Calculations on MnBaSe3 in P63/mmc with r²SCAN+rVV10 yield a Vzz at the Ba nucleus of 8.63 ×10²¹ V/m², a Ba quadrupolar asymmetry parameter ηQ of 0.03, a magnitude of CQ(Ba) of 49.3 MHz, a highest Ba NQR frequency of 24.6 MHz and a Vzz at the Mn nucleus of -0.84 ×10²¹ V/m².